DFT results

TbCd<sub>3</sub> [#63] by DFT-r2SCAN -> shear modulus μ 24.3 GPa, Young's modulus 64.8 GPa, Poisson coefficient 0.33, D<sub>calc</sub> 8.84 g/cm^3, hydrostatic bulk modulus 62.9 GPa, elastic anisotropy index Aᵁ 2.3
Ag2HfWO6 [R3] by SevenNet-l3i5 (machine-learned potential) -> frequency of the lowest Γ-point optical mode (negative values denote imaginary frequencies) 61.23 cm^-1
Ag<sub>7</sub>Zn<sub>2</sub>InSb<sub>2</sub> [#65] by DFT-r2SCAN -> average Ag Bader charge -0.10 e, average Zn Bader charge 0.32 e, average In Bader charge 0.45 e, average Sb Bader charge -0.18 e
YbCuGa<sub>3</sub> [#12] by DFT-r2SCAN -> Fermi-level density of states g(E<sub>F</sub>) in the presence of SOC 0.82 per eV per atom
molybdenite (MoS<sub>2</sub>) [#194], Se-Re pair (Se<sub>S</sub>–Re<sub>Mo</sub>) by DFT-r2SCAN -> charge-state transition level (+1/0) referenced to the VBM 0.80 eV, charge-state transition level (0/-1) referenced to the VBM 1.12 eV
Sc<sub>2</sub>MgRh<sub>4</sub>Al [#123] by DFT-r2SCAN -> DOS at the Fermi level 0.30 per eV per atom
Y2PdIn3 [Pmm2] by DFT-r2SCAN -> average volume per atom 24 Å³/atom
Sc<sub>2</sub>RhCu [#51] by DFT-r2SCAN (remark: metallic, and in good metals electrons carry most of the heat) -> Pugh ratio (K/G) 2.34, longitudinal speed of sound 5.40 km s⁻¹, transverse elastic wave velocity v<sub>t</sub> 2.82 km s⁻¹, average speed of sound 3.15 km s⁻¹, Θ<sub>D</sub> 366 K, minimum phonon thermal conductivity 0.94 W/m·K
Rb2(HF)(BF4)F [Cm] by DFT-r2SCAN -> average Rb Bader charge 0.93 e, average B Bader charge 2.52 e, average H Bader charge 0.73 e, average F Bader charge -0.85 e
Ca<sub>2</sub>GeSiN<sub>4</sub> [#82] by DFT-r2SCAN -> largest longitudinal piezoelectric stress constant 1.59 C/m², maximum longitudinal piezoelectric strain coefficient 18.8 pC/N, maximum shear piezoelectric charge constant 87.3 pC/N, absolute value of the hydrostatic piezoelectric modulus d<sub>h</sub> 0.0 pC/N, maximum longitudinal g coefficient 103 mV m/N, highest thickness coupling coefficient k_t² 7.4 %
InSe<sub>3</sub> [#1] by r2SCAN + spin-orbit coupling (remark: The undoped crystal's own electrons and holes change the coefficient by 10 μV/K or more up to 10¹⁹ per cm³ at 900 K, and the second set's often at heavier doping and lower temperature too. Those values, of which some even have their sign reversed, hang on the gap, and on giving electrons and holes the same relaxation time. r2SCAN usually makes a gap too narrow. HSE06 gives these bands a gap of 1.38 eV) -> intrinsic carrier density at 600 K 1.9e+16 cm⁻³, intrinsic carrier density at 900 K 6.5e+17 cm⁻³
ScHfZr<sub>6</sub> [#38] by DFT-r2SCAN -> shear modulus μ 47.5 GPa, Young's modulus 122 GPa, Poisson coefficient 0.28, D<sub>calc</sub> 6.84 g/cm^3, hydrostatic bulk modulus 91.6 GPa, elastic anisotropy index Aᵁ 0.07